Computed values

| compound | symmetry | theory | volume of the conventional unit cell [Å³] | number of atoms in the cell |
|---|---|---|---|---|
| CaZrAl8 | C2/m, #12 | PET-OMat-S (machine-learned potential) | 385.7 | 20 |